Calculated properties

compound & space group & theory & result \\
\hline
monoclinic Re2Ta2S6TeSe & Cm, No. 8 & PET-OMAD-S (machine-learned potential) & unit cell volume 470.8 Å³; number of atoms in the cell 24 \\
CsCl-type CsBr & - & DFT (PBEsol) & unit cell volume 76.32 Å³; number of atoms in the cell 2 \\
chalcopyrite MgGeP2 & - & PET-OMat-S (machine-learned potential) & unit cell volume 361.2 Å³; number of atoms in the cell 16 \\
rhombohedral ZrHTeBr & R3m, No. 160 & r²SCAN+rVV10 & unit cell volume (hexagonal axes, 12 atoms) 254.4 Å³; volume per atom 21.20 Å³ \\
ZrSnSe4 & P-1 & HSE06+D3(BJ) & unit cell volume (Z = 1) 148.9 Å³ \\
orthorhombic yttrium silver silicide Y2AgSi & Amm2, No. 38 & DFT-LDA & unit cell volume (Z = 2) 177.6 Å³ \\
willemite-II Si3N4 & - & r2SCAN meta-GGA & conventional cell volume (Z = 4) 267.4 Å³; volume per atom 9.551 Å³ \\
Ta2WNbC4 & Cmmm & r2SCAN meta-GGA & unit cell volume (Z = 2) 175.1 Å³ \\
tetragonal beryllium manganese chloride BeMnCl4 & I-4, No. 82 & r²SCAN+U & unit cell volume (12 atoms) 299.8 Å³ \\
hexagonal Ni2SSe & P-6m2, No. 187 & PET-OMat-S (machine-learned potential) & cell volume V 57.62 Å³; number of formula units Z 1 \\
monoclinic ScSi2O6 & C2/c, No. 15 & r2SCAN meta-GGA & cell volume 1728 Å³; number of atoms in the cell 144 \\
hexagonal calcium platinum boride CaPt2B & P6_222, No. 180 & r2SCAN meta-GGA & conventional cell volume (12 atoms) 195.1 Å³ \\
tetragonal intermetallic Mg3LiAg2 & P4/mmm, No. 123 & SevenNet-0 (machine-learned potential) & unit-cell volume 115.2 Å³; number of formula units Z 1; volume per atom 19.20 Å³ \\
ilmenite-type CuVO3 & R-3 & DFT (PBEsol) & cell volume (hexagonal axes, 30 atoms) 292.1 Å³; volume per atom 9.736 Å³ \\
trigonal Pb3S2Te & P-3m1, No. 164 & DFT-LDA & unit cell volume 161.1 Å³; number of atoms in the cell 6; volume per atom 26.84 Å³ \\
Y3ZnCu2 & P4/mmm & HSE06 hybrid DFT & cell volume V (6 atoms) 131.4 Å³ \\
Fe2AuPdNi4 & P4/mmm & EAM (force field) & conventional cell volume (Z = 1) 99.23 Å³ \\
orthorhombic intermetallic Ta5Al6 & Cmmm, No. 65 & PET-OMAD-S (machine-learned potential) & unit cell volume 356.5 Å³; number of formula units Z 2 \\
monoclinic strontium tin selenide Sr3Sn2Se5 & C2/m, No. 12 & r²SCAN+rVV10 & cell volume (40 atoms) 1170 Å³; volume per atom 29.25 Å³ \\
monoclinic In2Mg4AsPN8 & Pm, No. 6 & r2SCAN meta-GGA & unit cell volume 197.1 Å³; number of formula units Z 1; volume per atom 12.32 Å³ \\
2H-ScCuO2 & - & r2SCAN meta-GGA & unit cell volume 101.7 Å³; number of formula units Z 2 \\
orthorhombic cesium manganese telluride Cs2MnTe2 & Ibam, No. 72 & DFT (PBE) & cell volume (Z = 4) 889.8 Å³ \\
hexagonal yttrium aluminum nitride Y4AlN3 & P6_3/mmc, No. 194 & r²SCAN+rVV10 & volume of the conventional unit cell 277.6 Å³; number of atoms in the cell 16 \\
orthorhombic CoMnSi & Pnma, No. 62 & PET-OMat-S (machine-learned potential) & volume of the unit cell (12 atoms) 143.3 Å³ \\
hexagonal In & P6_3/mmc, No. 194 & DFT (PBEsol) & unit cell volume 50.86 Å³; number of atoms in the cell 2 \\
tetragonal gadolinium molybdenum oxide Gd2Mo2O7 & I4_1/a, No. 88 & r²SCAN+U & cell volume V (Z = 4) 559.2 Å³ \\
orthorhombic niobium carbide Nb3C & Pmmn, No. 59 & r2SCAN meta-GGA & volume of the conventional unit cell 122.2 Å³; number of atoms in the cell 8; volume per atom 15.28 Å³ \\
monoclinic Sb3Te2Se2 & C2/m, No. 12 & DFT (PBEsol) & cell volume 418.7 Å³; number of formula units Z 2 \\
monoclinic barium titanium oxide BaTi5O11 & P2_1/c, No. 14 & r2SCAN meta-GGA & volume of the conventional unit cell (68 atoms) 806.5 Å³ \\
β-SrCN2 & - & r²SCAN+rVV10 & unit-cell volume (hexagonal axes, Z = 3) 203.6 Å³; volume per atom 16.97 Å³ \\
Pb2O3 & Pnma & SevenNet-l3i5 (machine-learned potential) & unit cell volume 315.7 Å³; number of formula units Z 4 \\
orthorhombic tantalum molybdenum oxide Ta2MoO8 & Cmm2, No. 35 & PET-MAD-S 1.6 (machine-learned potential) & cell volume V 304.2 Å³; number of atoms in the cell 22 \\